Formula, Symmetry, Theory, Result
iron diboride, "R-3m, rhombohedral", HSE12s+SOC, cell volume (hexagonal axes) 130.1 Å³; number of atoms in the cell 18
Ba3Tl4Sb4, "Immm, orthorhombic", r²SCAN+rVV10, conventional cell volume (Z = 2) 762.7 Å³
Cs2PtCl2Br2, Pmm2, rev-vdW-DF2, cell volume 273.0 Å³; number of formula units Z 1
Mg3Pd2Pt2, "C2/m, monoclinic", r2SCAN, cell volume V (14 atoms) 218.0 Å³
Sn2WF8, C2/m, r²SCAN+U+rVV10, conventional cell volume (Z = 2) 362.1 Å³
δ-TiH2, Fm-3m, PBEsol, cell volume V 83.80 Å³; number of formula units Z 4; volume per atom 6.983 Å³
BaZn, "Pm-3m, cubic", r²SCAN+D4, unit-cell volume 66.82 Å³; number of formula units Z 1
ScOs2B, "Cmcm, orthorhombic", r2SCAN, conventional cell volume (Z = 4) 211.4 Å³; volume per atom 13.21 Å³
Ca2ScTaO6, "Fm-3m, cubic", LDA, unit cell volume 498.6 Å³; number of atoms in the cell 40
NbAl5, Cm, r2SCAN, unit cell volume 194.4 Å³; number of atoms in the cell 12
RbNa2Au3BiSb, "R3m, rhombohedral", HSE12, "unit-cell volume (hexagonal axes, 24 atoms) 675.1 Å³"
AgAl5, "P-3m1, trigonal", PET-OMAD-S (machine-learned potential), volume of the conventional unit cell (6 atoms) 97.12 Å³
Rb2MoOBr5, "I4mm, tetragonal", PBEsol, unit cell volume 553.4 Å³; number of atoms in the cell 18
RuPSe, "P21/c, monoclinic", r²SCAN+D3(BJ)-ATM, cell volume V (12 atoms) 195.1 Å³; volume per atom 16.26 Å³
TmTi30C31, "R-3, rhombohedral", r2SCAN, volume of the conventional unit cell (hexagonal axes) 1912 Å³; number of formula units Z 3
UOCl, "R-3m, rhombohedral", r²SCAN+rVV10, cell volume (hexagonal axes) 375.3 Å³; number of formula units Z 6
CoNi3Si2, Pmc21, r2SCAN, conventional cell volume 126.9 Å³; number of formula units Z 2
Tb5Fe2Zn2In2, "Pbam, orthorhombic", PBE, unit cell volume 497.2 Å³; number of formula units Z 2
NaClO2, C2/c, r2SCAN, unit cell volume 235.5 Å³; number of formula units Z 4; volume per atom 14.72 Å³
Cs4NaNp3O12, "I4/mmm, tetragonal", r²SCAN+U, cell volume (Z = 2) 692.4 Å³
B2AsP, "I-42d, tetragonal", r2SCAN, conventional cell volume (16 atoms) 201.9 Å³
Cd5Hg2Te7, "R3m, rhombohedral", PET-OMat-S (machine-learned potential), volume of the unit cell (hexagonal axes) 1535 Å³; number of atoms in the cell 42
Ba12Sr4PtTi15O48, "Cm, monoclinic", r²SCANh, unit-cell volume 2018 Å³; number of atoms in the cell 160; volume per atom 12.61 Å³
NiCuSn2, "P-3m1, trigonal", r2SCAN, unit-cell volume 70.86 Å³; number of formula units Z 1
MgCdZn2S4, "P-42m, tetragonal", r2SCAN, cell volume V 173.6 Å³; number of formula units Z 1; volume per atom 21.70 Å³
YCr2CoC, "P4/mmm, tetragonal", PET-OMat-S (machine-learned potential), unit cell volume (Z = 1) 65.23 Å³
ScAlO3, P21/m, PBEsol, cell volume (10 atoms) 118.0 Å³; volume per atom 11.80 Å³
Ti2GaN, "R-3m, rhombohedral", optB88-vdW, "unit-cell volume (hexagonal axes, Z = 3) 156.9 Å³; volume per atom 13.08 Å³"
MgNiZrO4, P2/c, r²SCAN+U, unit cell volume 755.3 Å³; number of formula units Z 10; volume per atom 10.79 Å³
melilite-type Sr2ZnGe2OS6, -, r²SCAN+rVV10, conventional cell volume (24 atoms) 545.0 Å³
BaNiSb, P213, r²SCAN+rVV10, cell volume V 324.4 Å³; number of formula units Z 4; volume per atom 27.03 Å³
Na2BaCdP2, "Pmc21, orthorhombic", r²SCAN+rVV10, unit cell volume (12 atoms) 301.7 Å³